First-principles data

Ba2CuAu6Sn [C2/m], 119Sn Mössbauer spectrum
functional: r2SCAN
isomer shift (IS) at the Sn site relative to CaSnO3 or SnO2: 1.62 mm/s
electric quadrupole splitting at the tin nucleus: -0.46 mm/s
Sn-site V_zz: 5.41 ×10²¹ V/m²
(V_xx − V_yy)/V_zz at the Sn site: 0.32

ScS2 [Pnma]
functional: r2SCAN+rVV10
crystallographic density D_x: 2.80 g cm⁻³
formation energy ΔE_cp relative to the most competing phases: 163 meV atom⁻¹
cohesive energy of the solid: 5.14 eV per atom